Computed values

Q: What does r2SCAN give for orthorhombic Ge2Pd4Si2Zr3 [Immm]?
A: The interband imaginary permittivity ε″ at 0.5 eV is 65, the interband imaginary permittivity ε″ at 0.75 eV is 35, the interband imaginary permittivity ε″ at 1 eV is 28, the interband imaginary permittivity ε″ at 1.25 eV is 25, the interband imaginary permittivity ε″ at 1.5 eV is 25 and the interband imaginary permittivity ε″ at 2 eV is 19.

Q: What does r2SCAN give for Sr3Ca2Ag4 [C2/m]?
A: The interband imaginary permittivity ε″ at 0.5 eV is 75, the interband imaginary permittivity ε″ at 0.75 eV is 41, the interband imaginary permittivity ε″ at 1 eV is 28, the interband imaginary permittivity ε″ at 1.25 eV is 17, the interband imaginary permittivity ε″ at 1.5 eV is 13 and the interband imaginary permittivity ε″ at 2 eV is 7.1.

Q: What does r2SCAN give for cubic Al3Zr?
A: The interband imaginary permittivity ε″ at 3 eV is 16 and the interband imaginary permittivity ε″ at 5 eV is 14.

Q: What does r2SCAN give for YHfAu6 [Pmm2]?
A: The interband imaginary permittivity ε″ at 0.5 eV is 85, the interband imaginary permittivity ε″ at 0.75 eV is 53, the interband imaginary permittivity ε″ at 1 eV is 34, the interband imaginary permittivity ε″ at 1.25 eV is 25, the interband imaginary permittivity ε″ at 1.5 eV is 17 and the interband imaginary permittivity ε″ at 2 eV is 14.

Q: What does r2SCAN give for ZrPdIn5 [P4/mmm]?
A: The interband imaginary permittivity ε″ at 3 eV is 17 and the interband imaginary permittivity ε″ at 5 eV is 6.6.

Q: What does r2SCAN give for tetragonal FePdPtV [I-4m2]?
A: The interband imaginary permittivity ε″ at 0.5 eV is 67, the interband imaginary permittivity ε″ at 0.75 eV is 37, the interband imaginary permittivity ε″ at 1 eV is 32, the interband imaginary permittivity ε″ at 1.25 eV is 38, the interband imaginary permittivity ε″ at 1.5 eV is 40 and the interband imaginary permittivity ε″ at 2 eV is 31.

Q: What does r2SCAN give for Sc5Pt4Cu [P4/mmm]?
A: The interband imaginary permittivity ε″ at 3 eV is 3.5 and the interband imaginary permittivity ε″ at 5 eV is 18.

Q: What does r2SCAN give for tetragonal Ga5SnZn [P4/mmm]?
A: The interband imaginary permittivity ε″ at 0.5 eV is 113, the interband imaginary permittivity ε″ at 0.75 eV is 131, the interband imaginary permittivity ε″ at 1 eV is 110, the interband imaginary permittivity ε″ at 1.25 eV is 81, the interband imaginary permittivity ε″ at 1.5 eV is 52 and the interband imaginary permittivity ε″ at 2 eV is 21.

Task: estimate the r²SCAN+U result for cubic FeO6Sr2Zn [Fm-3m].
Answer: interband imaginary permittivity ε″ at 0.5 eV 8.5, interband imaginary permittivity ε″ at 0.75 eV 3.2, interband imaginary permittivity ε″ at 1 eV 1.4, interband imaginary permittivity ε″ at 1.25 eV 1.0, interband imaginary permittivity ε″ at 1.5 eV 6.3 and interband imaginary permittivity ε″ at 2 eV 8.8

Task: estimate the r2SCAN result for MgZrRh4Zn2 [P4/mmm].
Answer: interband imaginary permittivity ε″ at 0.5 eV 38, interband imaginary permittivity ε″ at 0.75 eV 36, interband imaginary permittivity ε″ at 1 eV 26, interband imaginary permittivity ε″ at 1.25 eV 22, interband imaginary permittivity ε″ at 1.5 eV 21 and interband imaginary permittivity ε″ at 2 eV 23

Task: estimate the r2SCAN result for hexagonal SbSc2Se [P-6m2].
Answer: interband imaginary permittivity ε″ at 3 eV 9.0 and interband imaginary permittivity ε″ at 5 eV 8.2

Task: estimate the r2SCAN result for orthorhombic InIr2Sc6 [Immm].
Answer: interband imaginary permittivity ε″ at 0.5 eV 57, interband imaginary permittivity ε″ at 0.75 eV 41, interband imaginary permittivity ε″ at 1 eV 39, interband imaginary permittivity ε″ at 1.25 eV 34, interband imaginary permittivity ε″ at 1.5 eV 25 and interband imaginary permittivity ε″ at 2 eV 17

Task: estimate the r2SCAN result for tetragonal Zn8Zr [I4/mmm].
Answer: interband imaginary permittivity ε″ at 3 eV 22 and interband imaginary permittivity ε″ at 5 eV 6.3

Q: What does r2SCAN give for orthorhombic CuGaZn2 [Pmmn]?
A: The interband imaginary permittivity ε″ at 3 eV is 14 and the interband imaginary permittivity ε″ at 5 eV is 4.4.

Task: estimate the r2SCAN result for PtCu2Zn4 [I4/mmm].
Answer: interband imaginary permittivity ε″ at 0.5 eV 56, interband imaginary permittivity ε″ at 0.75 eV 66, interband imaginary permittivity ε″ at 1 eV 38, interband imaginary permittivity ε″ at 1.25 eV 26, interband imaginary permittivity ε″ at 1.5 eV 30 and interband imaginary permittivity ε″ at 2 eV 18

Task: estimate the r2SCAN result for tetragonal Al4Pt3RhY2 [P-4m2].
Answer: interband imaginary permittivity ε″ at 0.5 eV 69, interband imaginary permittivity ε″ at 0.75 eV 46, interband imaginary permittivity ε″ at 1 eV 35, interband imaginary permittivity ε″ at 1.25 eV 25, interband imaginary permittivity ε″ at 1.5 eV 20 and interband imaginary permittivity ε″ at 2 eV 15

Task: estimate the r2SCAN result for orthorhombic B3Ru2Sc [Cmcm].
Answer: interband imaginary permittivity ε″ at 0.5 eV 12, interband imaginary permittivity ε″ at 0.75 eV 18, interband imaginary permittivity ε″ at 1 eV 24, interband imaginary permittivity ε″ at 1.25 eV 21, interband imaginary permittivity ε″ at 1.5 eV 20 and interband imaginary permittivity ε″ at 2 eV 23

Task: estimate the r2SCAN result for hexagonal Al6Au3Y2 [P-62m].
Answer: interband imaginary permittivity ε″ at 0.5 eV 73, interband imaginary permittivity ε″ at 0.75 eV 46, interband imaginary permittivity ε″ at 1 eV 38, interband imaginary permittivity ε″ at 1.25 eV 23, interband imaginary permittivity ε″ at 1.5 eV 20 and interband imaginary permittivity ε″ at 2 eV 15

Q: What does r2SCAN give for monoclinic RhSiTi [P2_1/m]?
A: The interband imaginary permittivity ε″ at 0.5 eV is 49, the interband imaginary permittivity ε″ at 0.75 eV is 35, the interband imaginary permittivity ε″ at 1 eV is 28, the interband imaginary permittivity ε″ at 1.25 eV is 27, the interband imaginary permittivity ε″ at 1.5 eV is 31 and the interband imaginary permittivity ε″ at 2 eV is 26.

Task: estimate the r2SCAN result for monoclinic Ga3Nb7 [C2/m].
Answer: interband imaginary permittivity ε″ at 3 eV 20 and interband imaginary permittivity ε″ at 5 eV 11

Q: What does r2SCAN give for tetragonal AgCaCuSn2 [I-4m2]?
A: The interband imaginary permittivity ε″ at 0.5 eV is 24, the interband imaginary permittivity ε″ at 0.75 eV is 18, the interband imaginary permittivity ε″ at 1 eV is 13, the interband imaginary permittivity ε″ at 1.25 eV is 10, the interband imaginary permittivity ε″ at 1.5 eV is 8.9 and the interband imaginary permittivity ε″ at 2 eV is 12.

Q: What does r2SCAN give for orthorhombic HfNiPdRh [Pmmm]?
A: The interband imaginary permittivity ε″ at 3 eV is 28 and the interband imaginary permittivity ε″ at 5 eV is 8.7.

Q: What does r²SCAN+U give for CoRh2IrO8 [P2/m]?
A: The interband imaginary permittivity ε″ at 0.5 eV is 33, the interband imaginary permittivity ε″ at 0.75 eV is 24, the interband imaginary permittivity ε″ at 1 eV is 19, the interband imaginary permittivity ε″ at 1.25 eV is 7.7, the interband imaginary permittivity ε″ at 1.5 eV is 6.5 and the interband imaginary permittivity ε″ at 2 eV is 4.4.

Q: What does r2SCAN give for cubic CoLa4Mg [F-43m]?
A: The interband imaginary permittivity ε″ at 3 eV is 13 and the interband imaginary permittivity ε″ at 5 eV is 3.5.